DFT (r2SCAN) predicts that hexagonal Hf2Sn (space group P63/mmc, No. 194) has a square root of the Fermi-surface average of v_F² of 4.37 10⁵ m/s, an a-axis plasma energy ħω_p of 2.05 eV, a Drude plasma frequency for E ∥ b of 2.05 eV and a plasma energy along the c direction of 3.32 eV.
DFT (r2SCAN) predicts that orthorhombic SrPdAl4 (space group Pmma, No. 51) has a square root of the Fermi-surface average of v_F² of 5.43 10⁵ m/s, an a-axis plasma energy ħω_p of 2.72 eV, a Drude plasma frequency for E ∥ b of 3.42 eV and a plasma energy along the c direction of 3.60 eV.
DFT (r2SCAN) predicts that rhombohedral AlB (space group R3m, No. 160) has a square root of the Fermi-surface average of v_F² of 13.54 10⁵ m/s, an a-axis plasma energy ħω_p of 7.98 eV, a Drude plasma frequency for E ∥ b of 7.98 eV and a plasma energy along the c direction of 9.28 eV.